DFT results

The sulfur 2p3/2 core state in spinel CuV2S4 was studied in HSE06, where its core-level binding energy referenced to the Fermi level equals 159.97 eV.
The Ag 3d5/2 core level of φ-AgIn2 [I4/mcm] was studied in HSE06, where its core-level binding energy referenced to the Fermi level equals 366.87 eV.